Computed values

NbTiSi4 [Amm2] by GGA-PBEsol => unit-cell volume 171.2 Å³, number of formula units Z 2